First-principles data

* tetragonal Al$_2$FeIr$_2$PdTi$_2$ (P$\bar{4}$m2), +1% biaxial strain in the (001) plane: r2SCAN lowest optical phonon frequency at Γ (imaginary shown as negative) 111.9 cm-1
* orthorhombic Cu$_4$Pt$_3$ (Imm2): r2SCAN ε$_1$ at 633 nm -12, ε″(633 nm) 19
* tetragonal AsO$_5$Ta (P4/n), n-type carriers: HSE06+SOC absolute Seebeck coefficient S(T = 300 K) at doping level N = 1e+18 cm⁻³ -488 uV/K, absolute Seebeck coefficient S(T = 300 K) at doping level N = 1e+19 cm⁻³ -293 uV/K, absolute Seebeck coefficient S(T = 300 K) at doping level N = 1e+20 cm⁻³ -123 uV/K, absolute Seebeck coefficient S(T = 300 K) at doping level N = 1e+21 cm⁻³ -55 uV/K
* tetragonal HfNi$_2$Si$_2$ (I4/mmm), -0.75% uniaxial strain along [100]: PET-OMat-S (machine-learned potential) strain energy 0.323 meV per atom, uniaxial stress (tension positive) -1.038 GPa
* Th2C3 (I-43d): r2SCAN resistivity ρ at 300 K 128.2 uOhm cm
* tetragonal MnSc$_2$Si$_2$ (P4/mbm): r2SCAN R at λ = 450 nm 44 %, R at λ = 550 nm 45 %, R at λ = 633 nm 43 %, R at λ = 650 nm 43 %
* cubic NV (Fm$\bar{3}$m): PBEsol formation energy per atom -1.17 eV per atom; vs measured: formation enthalpy -217.1 kJ/mol (298.15 K)
* defect chalcopyrite In$_2$Te$_4$Zn, neutral zinc vacancy defect: r2SCAN+rVV10 net magnetic moment of the vacancy supercell relative to the pristine supercell 0.00 μ_B
* hexagonal PtYZn (P$\bar{6}$2m): r2SCAN R at λ = 450 nm 46 %, R at λ = 550 nm 49 %, R at λ = 633 nm 56 %, R at λ = 650 nm 57 %
* rhombohedral CaFe$_2$O$_{24}$P$_6$Sb$_2$ (R$\bar{3}$): r2SCAN+U E above hull 0.0 meV per atom, mass density 3.61 g/cm3, SOC-corrected formation energy -2.320 eV per atom
* hexagonal HLaSe (P$\bar{6}$m2): evGW0@PBEsol (remark: doubtful: the result may have an error that comes from the set-up or the analysis) onset of the high-absorption region (α ≥ 10/μm) 4.508 eV, optical reflectance for 589 nm light 19.43 %, 589 nm refractive index 2.577, imaginary refractive index (589 nm) 0.000, 193 nm refractive index 2.580, imaginary refractive index (193 nm) 1.640
* orthorhombic AsAu$_5$ (Amm2): HSE06 theoretical band-gap energy (incl. SOC) 0.00 eV
* tetragonal BaCrO$_4$ (I4$_1$/a): r2SCAN E above hull 27 meV per atom, cohesive energy E$_c$ 5.37 eV per atom, mass density 4.48 g/cm3; vs measured: BaCrO4 (orthorhombic, Pnma): density 4.49 g/cm³
* Si$_{0.03125}$Ge$_{0.96875}$/AlAs on a (110) Ge substrate: HSE06+SOC valence band offset E$_v$(Si$_{0.03125}$Ge$_{0.96875}$) − E$_v$(AlAs) 1.246 eV, theoretical band gap of Si$_{0.03125}$Ge$_{0.96875}$ 0.724 eV, theoretical band gap of AlAs 1.967 eV
* orthorhombic AgFeNiO$_5$Sn (Pca2$_1$): r2SCAN+U modulus of rigidity 41 GPa, elastic modulus (E) 114 GPa
* tetragonal Mg$_2$Rh$_3$W (P4/mmm): r2SCAN V$_{zz}$(Mg) 0.01 ×10²¹ V/m², V$_{zz}$(W) 3.96 ×10²¹ V/m², EFG asymmetry (W) 0.00